First-principles data

BaMn6O12 (C2/m) by r2SCAN+U → elastic constant (C46) -2.9 GPa
MnPt6In (Fm-3m) by r²SCAN → interband ε2 (0.5 eV) 48, interband ε2 (0.75 eV) 65, interband ε2 (1 eV) 46, interband ε2 (1.25 eV) 30, interband ε2 (1.5 eV) 30, interband ε2 (2 eV) 34
CuAgAsP3 (P2_1) by r2SCAN+rVV10 → formation energy -0.04 eV per atom
Zn2CdHgS3Se (Pm) by vdW-DF3-opt2 → formation energy -0.61 eV per atom
BaZnSnS4 (Fdd2), Sn on Zn's site, site 16b at 0.11 0.12 0.75 by DD-RSH-CAM (remark: further charges may be stable) → transition level above valence band (+2/+1) 2.10 eV, transition level below conduction band (+2/+1) 2.07 eV, transition level above valence band (+1/0) 2.10 eV, transition level below conduction band (+1/0) 2.07 eV
lithium neodymium samarium telluride Li3Nd2SmTe6 (C2/m) by HSE06 (remark: 4f levels left out) → calculated least direct gap 2.03 eV, calculated band gap with spin-orbit coupling 1.09 eV, calculated least direct gap with spin-orbit coupling 1.96 eV
Nb5Mo intermetallic (P4/mmm) by r²SCAN (remark: metallic, and in good metals electrons carry most of the heat) → electronic thermal conductivity by Wiedemann Franz at 300 K 43 W/(m K), bulk over shear modulus 5.03, longitudinal sound speed 5.19 km/s, transverse sound speed 2.06 km/s, mean sound speed 2.33 km/s, Debye temperature 267 K, minimum lattice thermal conductivity 0.77 W/(m K)
Mg2Zn5Ga4 intermetallic (Immm) by r²SCAN → formation energy 0.00 eV per atom
Sr2Au2In3 (C2/m) by r²SCAN → interband ε2 (0.5 eV) 88, interband ε2 (0.75 eV) 57, interband ε2 (1 eV) 38, interband ε2 (1.25 eV) 32, interband ε2 (1.5 eV) 23, interband ε2 (2 eV) 15
Bi2Cu5B4O14 (P-1) by r²SCAN → elastic constant (C24) 7.7 GPa, elastic constant (C25) -7.9 GPa, elastic constant (C26) -34.8 GPa, elastic constant (C34) 0.6 GPa, elastic constant (C35) -8.5 GPa, elastic constant (C36) -0.2 GPa
barium tin telluride BaSn3Te4 (Cmmm) by r2SCAN+rVV10 → volume 34.8 Å³ per atom
amorphous Ni0.65Zn0.35 alloy by r²SCAN (remark: a learned potential made the glass; some cells are partly ordered; this method failed its lab check) → total thermal conductivity (600 K) 18.0 W/(m K)